When C₆H₉Cl₃O₃ (#4) is calculated with r2SCAN+rVV10, the C 2p orbital occupancy per atom is 2.6, the DOS-weighted average of E − E_VBM over occupied C 2p states is -4.17 eV, the H 1s orbital occupancy per atom is 0.7, the DOS-weighted average of E − E_VBM over occupied H 1s states is -4.22 eV, the O 2p orbital occupancy per atom is 4.5 and the DOS-weighted average of E − E_VBM over occupied O 2p states is -2.99 eV.

We ran r²SCAN on Co1 Mo1 P1 (#11) and found that its Mo 4d orbital occupancy per atom is 5.5, its barycentre of the filled part of the Mo 4d band referenced to the Fermi energy is -3.13 eV, its Co 3d orbital occupancy per atom is 7.9, its barycentre of the filled part of the Co 3d band referenced to the Fermi energy is -2.38 eV, its P 3p orbital occupancy per atom is 3.5 and its barycentre of the filled part of the P 3p band referenced to the Fermi energy is -5.81 eV.

We ran r2SCAN+rVV10 on BiSn4Se5 (I4) and found that its Bi 6s orbital occupancy per atom is 2.0, its barycentre of the filled part of the Bi 6s band referenced to the Fermi energy is -11.42 eV, its Bi 6p orbital occupancy per atom is 2.5, its barycentre of the filled part of the Bi 6p band referenced to the Fermi energy is -4.08 eV, its Sn 5s orbital occupancy per atom is 1.9 and its barycentre of the filled part of the Sn 5s band referenced to the Fermi energy is -6.78 eV.

When Al6 Pd1 Sc2 (#164) is calculated with r²SCAN, the Sc 3d orbital occupancy per atom is 1.9, the barycentre of the filled part of the Sc 3d band referenced to the Fermi energy is -1.54 eV, the Pd 4d orbital occupancy per atom is 9.3, the barycentre of the filled part of the Pd 4d band referenced to the Fermi energy is -4.23 eV, the Al 3p orbital occupancy per atom is 2.3 and the barycentre of the filled part of the Al 3p band referenced to the Fermi energy is -3.43 eV.

We ran r²SCAN on Au1 Pd4 Sn1 (#12) and found that its Sn 5p orbital occupancy per atom is 2.6 and its barycentre of the filled part of the Sn 5p band referenced to the Fermi energy is -4.20 eV.

When Ba3 Cr1 O9 Ti2 (#12) is calculated with r2SCAN+U, the O 2p orbital occupancy per atom is 5.1 and the DOS-weighted average of E − E_VBM over occupied O 2p states is -2.26 eV.

We ran r²SCAN on ordered Mg₀.₈Zn₀.₂In (#2) and found that its Zn 3d orbital occupancy per atom is 10, its barycentre of the filled part of the Zn 3d band referenced to the Fermi energy is -7.51 eV, its In 5s orbital occupancy per atom is 1.4, its barycentre of the filled part of the In 5s band referenced to the Fermi energy is -5.30 eV, its In 5p orbital occupancy per atom is 2.6 and its barycentre of the filled part of the In 5p band referenced to the Fermi energy is -3.21 eV.

When Al1 Ga2 Te3 (#12) is calculated with r2SCAN+rVV10, the Ga 4s orbital occupancy per atom is 1.2, the DOS-weighted average of E − E_VBM over occupied Ga 4s states is -6.62 eV, the Ga 4p orbital occupancy per atom is 1.9, the Al 3p orbital occupancy per atom is 1.9, the Te 5s orbital occupancy per atom is 1.7 and the DOS-weighted average of E − E_VBM over occupied Te 5s states is -11.20 eV.